Computed values

At the DFT-r2SCAN level, CoIr5Ga6 (#65) shows a net magnetic moment μ of 0.1 μB/atom. At the DFT-r2SCAN level, Co6In2CN (#225) shows a net magnetic moment μ of 0.7 μB/atom. At the r²SCAN+U level, KMoO(P2O7) (#14) shows a net magnetic moment μ of 0.0 μB/atom. At the mBEEF level, gadolinium ditelluride (GdTe2) (#129) (ε_[001] = +1%, uniaxial) shows a net magnetic moment μ of 2.3 μB/atom.